At the DFT (r2SCAN) level, AlCoThH₂ in #194 shows a largest atomic moment of 0.61 μB, a magnetisation of 0.15 T, a size of the spin polarisation at Fermi level of 11 % and a lead of parallel spins over the best other order of 12 meV per magnetic atom.
At the DFT (r2SCAN) level, WNiRu in P4/nmm shows a largest atomic moment of 0.64 μB, a magnetisation of 0.00 T, a size of the spin polarisation at Fermi level of 0.00 % and a lead of parallel spins over the best other order of -6 meV per magnetic atom.
According to r2SCAN+U+rVV10, SrMnCl4 in I41/a has a largest atomic moment of 4.38 μB, a magnetisation of 0.00 T and a lead of parallel spins over the best other order of -2 meV per magnetic atom.
According to r2SCAN+U+rVV10, Cu3FeGaRh3O9 in P3m1 (remark: the magnetic order is undecided) has a largest atomic moment of 3.60 μB and a magnetisation of 0.00 T.
According to DFT (r2SCAN), Pd₁₁CoSi₄ in #6 has a largest atomic moment of 1.78 μB, a magnetisation of 0.00 T, a size of the spin polarisation at Fermi level of 0.00 % and a lead of parallel spins over the best other order of -31 meV per magnetic atom.
According to DFT (r2SCAN), GaCo₄Fe in #156 has a largest atomic moment of 3.00 μB, a magnetisation of 1.67 T, a size of the spin polarisation at Fermi level of 58 % and a lead of parallel spins over the best other order of 83 meV per magnetic atom.
According to DFT (r2SCAN), TiScTe₂ in #164 has a largest atomic moment of 1.55 μB, a magnetisation of 0.00 T, a size of the spin polarisation at Fermi level of 0.00 % and a lead of parallel spins over the best other order of -126 meV per magnetic atom.
According to DFT (r2SCAN), V₂LaNaO₅F in #51 has a largest atomic moment of 1.14 μB, a magnetisation of 0.00 T, a size of the spin polarisation at Fermi level of 0.00 % and a lead of parallel spins over the best other order of -28 meV per magnetic atom.
At the DFT (r2SCAN) level, AlMnBa₂N₃ in #186 shows a largest atomic moment of 2.15 μB, a magnetisation of 0.24 T, a size of the spin polarisation at Fermi level of 50 % and a lead of parallel spins over the best other order of 41 meV per magnetic atom.
At the r2SCAN+U level, ScMnSm₂O₆ in #2 (remark: 4f moments left out) shows a largest atomic moment of 3.33 μB, a magnetisation of 0.00 T and a lead of parallel spins over the best other order of -1.9 meV per magnetic atom.
According to r2SCAN+U, Cr₂BaO₄ in #59 has a largest atomic moment of 2.42 μB, a magnetisation of 0.00 T and a lead of parallel spins over the best other order of -21 meV per magnetic atom.
According to DFT (r2SCAN), Y₇B in #51 (remark: the magnetic order is undecided) has a largest atomic moment of 0.46 μB, a magnetisation of 0.22 T, a size of the spin polarisation at Fermi level of 4 % and a lead of parallel spins over the best other order of 1 meV per magnetic atom.
At the r2SCAN+U level, InNiO₃ in #146 shows a largest atomic moment of 1.67 μB, a magnetisation of 0.00 T and a lead of parallel spins over the best other order of -2 meV per magnetic atom.
At the r2SCAN+rVV10 level, Mn₃NiLi₈O₁₂ in #3 (remark: the magnetic order is undecided) shows a largest atomic moment of 2.48 μB, a magnetisation of 0.18 T and a lead of parallel spins over the best other order of -2 meV per magnetic atom.
At the r2SCAN+rVV10 level, TaV4Sb4 in I4/m shows a largest atomic moment of 1.35 μB, a magnetisation of 0.00 T, a size of the spin polarisation at Fermi level of 0.00 % and a lead of parallel spins over the best other order of -55 meV per magnetic atom.
According to hybrid DFT (HSE06), Fe₄MgSrO₈ in #193 has a largest atomic moment of 3.67 μB, a magnetisation of 0.00 T and a lead of parallel spins over the best other order of -326 meV per magnetic atom.